Simulation summary

La2Co2Si (R-3m) by MACE-MPA-0 (machine-learned potential) → cell volume V (hexagonal axes) 341.3 Å³, number of atoms in the cell 15